According to r²SCAN with HSE06 band edges, a Co substitutional on Lu (Co_Lu) in Lu₂Ge₂O₇ (P1̄, no. 2) (Wyckoff 2i, at 0.23 0.45 0.24 in direct coordinates) (remark: further charges may be stable) has a (1+/0) defect level above the top of the valence band of 0.57 eV, a (1+/0) defect level below the bottom of the conduction band of 4.74 eV, a (0/1−) defect level above the top of the valence band of 2.23 eV, a (0/1−) defect level below the bottom of the conduction band of 3.07 eV, a (1−/2−) defect level above the top of the valence band of 5.17 eV and a (1−/2−) defect level below the bottom of the conduction band of 0.13 eV.
According to HSE06 hybrid DFT, a Mn substitutional on Al (Mn_Al) in AlRbSiO₄ (Pna2₁, no. 33) has a (2+/1+) defect level above the top of the valence band of 0.23 eV, a (2+/1+) defect level below the bottom of the conduction band of 6.02 eV, a (1+/0) defect level above the top of the valence band of 1.25 eV, a (1+/0) defect level below the bottom of the conduction band of 5.00 eV, a (0/1−) defect level above the top of the valence band of 3.30 eV and a (0/1−) defect level below the bottom of the conduction band of 2.95 eV.
At the DD-RSH-CAM level, H in an interstitial position (Hᵢ) in ZnCd₃S₄ (P4̄3m, no. 215) shows a (1+/1−) defect level above the top of the valence band of 2.58 eV and a (1+/1−) defect level below the bottom of the conduction band of 0.35 eV.
According to DD-RSH-CAM, a Si substitutional on Al (Si_Al) in CuAu-ordered AlInAs₂ has a (1+/0) defect level above the top of the valence band of 1.68 eV and a (1+/0) defect level below the bottom of the conduction band of 0.00 eV.
According to r²SCAN with HSE06 band edges, an Al substitutional on Si (Al_Si) in Mg₃SrSiN₄ (I4₁/a, no. 88) (remark: further charges may be stable) has a (0/1−) defect level above the top of the valence band of 0.60 eV and a (0/1−) defect level below the bottom of the conduction band of 3.16 eV.
At the HSE06 hybrid DFT level, a Na–H defect pair (Na_Sn–Hᵢ) in alpha-SnO (remark: at or just beyond a band edge in HSE06) shows a (0/2−) defect level above the top of the valence band of 0.63 eV and a (0/2−) defect level below the bottom of the conduction band of -0.01 eV.
According to HSE06 hybrid DFT, an As substitutional on Ge (As_Ge) in KGeH₃ (P2₁/m, no. 11) has a (1+/1−) defect level above the top of the valence band of 2.06 eV and a (1+/1−) defect level below the bottom of the conduction band of 1.05 eV.
At the r²SCAN with HSE06 band edges level, a N substitutional on O (N_O) in Zn₄MgO₅ (P3m1, no. 156) (on the 1b lattice site, (x, y, z) = (1/3, 2/3, 0.42)) shows a (0/1−) defect level above the top of the valence band of 1.61 eV and a (0/1−) defect level below the bottom of the conduction band of 1.11 eV.
According to HSE06 hybrid DFT, a Ni substitutional on Bi (Ni_Bi) in BiAc₂Rb₃S₆ (C2/m, no. 12) has a (1−/2−) defect level above the top of the valence band of 2.26 eV and a (1−/2−) defect level below the bottom of the conduction band of 1.49 eV.
According to HSE06 hybrid DFT, a N substitutional on Te (N_Te) in AlAuTe₂ (P4₂/m, no. 84) (remark: further charges may be stable) has a (1+/1−) defect level above the top of the valence band of 0.71 eV and a (1+/1−) defect level below the bottom of the conduction band of 1.71 eV.
According to DD-RSH-CAM, a La substitutional on Ca (La_Ca) in MgCaGe (Pnma, no. 62) (remark: further charges may be stable) has a (1+/0) defect level above the top of the valence band of 0.17 eV and a (1+/0) defect level below the bottom of the conduction band of 0.01 eV.
At the HSE06 hybrid DFT level, Se vacancy in SrIn2Se4 (Fddd) (site 32h at 0.0 0.09 0.5) (remark: further charges may be stable) shows a (2+/0) defect level above the top of the valence band of 1.26 eV, a (2+/0) defect level below the bottom of the conduction band of 1.29 eV, a (0/1−) defect level above the top of the valence band of 2.51 eV and a (0/1−) defect level below the bottom of the conduction band of 0.04 eV.
At the HSE06 hybrid DFT level, a N substitutional on O (N_O) in HfBa₂O₄ (I4/mmm, no. 139) (4c site (0, 0.5, 0)) shows a (0/1−) defect level above the top of the valence band of 1.89 eV and a (0/1−) defect level below the bottom of the conduction band of 2.97 eV.
At the r²SCAN with HSE06 band edges level, a Cu vacancy (V_Cu) in ScCuSrSe₂S (Cmcm, no. 63) shows a (0/1−) defect level above the top of the valence band of 0.02 eV and a (0/1−) defect level below the bottom of the conduction band of 1.59 eV.
At the HSE06 hybrid DFT level, Be vacancy in zinc-blende BeS (F-43m) shows a (1−/2−) defect level above the top of the valence band of 1.69 eV and a (1−/2−) defect level below the bottom of the conduction band of 2.40 eV.
According to HSE06 hybrid DFT, O on Cl's site in Mg2BrCl3 (R-3m) has a (1+/0) defect level above the top of the valence band of 1.48 eV, a (1+/0) defect level below the bottom of the conduction band of 5.04 eV, a (0/1−) defect level above the top of the valence band of 1.98 eV and a (0/1−) defect level below the bottom of the conduction band of 4.54 eV.
According to HSE06 hybrid DFT, a Se vacancy (V_Se) in Zn₃CdSe₄ (Amm2, no. 38) (Wyckoff site 2b, x = 0.5, y = 0, z = 0.86) has a (2+/0) defect level above the top of the valence band of 0.80 eV and a (2+/0) defect level below the bottom of the conduction band of 1.23 eV.
According to HSE06 hybrid DFT, a Zn substitutional on Li (Zn_Li) in Li₂CN₂ (I4/mmm, no. 139) has a (1+/1−) defect level above the top of the valence band of 3.69 eV and a (1+/1−) defect level below the bottom of the conduction band of 1.20 eV.
At the r²SCAN with HSE06 band edges level, a Mg substitutional on Cu (Mg_Cu) in HfInCuS₄ (Imma, no. 74) (remark: further charges may be stable) shows a (1+/0) defect level above the top of the valence band of 1.29 eV and a (1+/0) defect level below the bottom of the conduction band of 0.01 eV.
According to HSE06 hybrid DFT, a Sb interstitial (Sbᵢ) in ZnSiSb₂ (I4̄2d, no. 122) has a (1+/0) defect level above the top of the valence band of 0.35 eV, a (1+/0) defect level below the bottom of the conduction band of 0.83 eV, a (0/1−) defect level above the top of the valence band of 0.56 eV and a (0/1−) defect level below the bottom of the conduction band of 0.62 eV.
At the PBE0 level, a vacancy–O defect pair (V_Si–Oᵢ) in β-Si₃N₄ (remark: v_Si–O_i(-4) may not be converged; the host may rearrange around v_Si–O_i(-5); v_Si–O_i(-5) may not be converged; v_Si–O_i can rearrange into a lower defect) shows a (4−/5−) defect level above the top of the valence band of 4.50 eV.
At the HSE06 hybrid DFT level, a K substitutional on B (K_B) in hexagonal BN (remark: further charges may be stable) shows a (1+/0) defect level above the top of the valence band of 0.50 eV, a (1+/0) defect level below the bottom of the conduction band of 5.02 eV, a (0/1−) defect level above the top of the valence band of 2.25 eV, a (0/1−) defect level below the bottom of the conduction band of 3.27 eV, a (1−/2−) defect level above the top of the valence band of 3.60 eV and a (1−/2−) defect level below the bottom of the conduction band of 1.92 eV.
According to HSE06 hybrid DFT, a Ga–Cu defect pair (Ga_Al–Cuᵢ) in alpha-Al₂O₃ has a (3+/2+) defect level above the top of the valence band of 0.84 eV, a (3+/2+) defect level below the bottom of the conduction band of 7.27 eV, a (2+/1+) defect level above the top of the valence band of 2.78 eV and a (2+/1+) defect level below the bottom of the conduction band of 5.33 eV.
At the HSE06 hybrid DFT level, La vacancy in La2MoO6 (I41/acd) shows a (3+/2+) defect level above the top of the valence band of 0.63 eV, a (3+/2+) defect level below the bottom of the conduction band of 3.37 eV, a (2+/1+) defect level above the top of the valence band of 1.20 eV, a (2+/1+) defect level below the bottom of the conduction band of 2.80 eV, a (1+/0) defect level above the top of the valence band of 1.54 eV and a (1+/0) defect level below the bottom of the conduction band of 2.46 eV.